Simulation summary

Within r2SCANh, In14La16O48PdZn (space group P-1) is found to have a volume of the unit cell of 1104 Å³ and a number of atoms in the cell of 80.
Lu4O3Se3 (space group Cm) was studied in DFT (PBE), where its volume of the unit cell equals 397.7 Å³ and its number of formula units Z equals 2.
Within DFT (PBEsol), AlGeHSr (space group P3m1) is found to have a volume of the unit cell of 75.54 Å³ and a number of atoms in the cell of 4.
Within SevenNet-l3i5 (machine-learned potential), Ni3Rh2 (space group R-3m) is found to have a volume of the unit cell (hexagonal axes) of 186.1 Å³, a number of formula units Z of 3 and a volume per atom of 12.41 Å³.
Within PBEsol+D3, AlGaAs2 (space group Cm) is found to have a volume of the unit cell of 182.3 Å³, a number of atoms in the cell of 8 and a volume per atom of 22.79 Å³.
GeMg3P6Si2 (space group C2) was studied in SevenNet-l3i5 (machine-learned potential), where its volume of the unit cell (Z = 2) equals 521.3 Å³ and its volume per atom equals 21.72 Å³.
NiPdTc8 (space group Amm2) was studied in r2SCAN meta-GGA, where its volume of the unit cell (Z = 2) equals 277.2 Å³.
AgMg7Pd2 (space group P3m1) was studied in r2SCAN meta-GGA, where its volume of the unit cell equals 201.9 Å³, its number of atoms in the cell equals 10 and its volume per atom equals 20.19 Å³.
Within HSE06 hybrid DFT, BGd2 (space group R-3m) is found to have a volume of the unit cell (hexagonal axes) of 232.4 Å³ and a number of atoms in the cell of 9.
Within HSE06 hybrid DFT, As4NbS4Ta3 (space group Pm) is found to have a volume of the unit cell (12 atoms) of 212.0 Å³.
Within DFT (PBEsol), Ba2Se4V (space group P21/m) is found to have a volume of the unit cell of 403.7 Å³ and a number of formula units Z of 2.
FeCoB2 (space group Pmn21) was studied in DFT (PBE), where its volume of the unit cell (8 atoms) equals 62.92 Å³ and its volume per atom equals 7.865 Å³.
CdSe (space group Fm-3m) was studied in CHGNet 0.3.0 (machine-learned potential), where its volume of the unit cell equals 194.0 Å³ and its number of atoms in the cell equals 8.
Within optPBE-vdW, Al2Ti (space group Pmmn) is found to have a volume of the unit cell (6 atoms) of 100.9 Å³ and a volume per atom of 16.81 Å³.
PtTa4 (space group R-3m) was studied in r2SCAN+SOC, where its volume of the unit cell (hexagonal axes) equals 259.6 Å³ and its number of atoms in the cell equals 15.
Mo3Ta2 (space group R-3m) was studied in PBE+rVV10L, where its volume of the unit cell (hexagonal axes, Z = 3) equals 248.4 Å³.